## AlGaNb2O8 (space group P-1)
r²SCAN results
unit cell volume: 248.1 Å³
number of atoms in the cell: 24

## BiAl2Ga2Sb3 (space group C2, monoclinic)
r²SCAN results
unit cell volume: 477.8 Å³
number of atoms in the cell: 16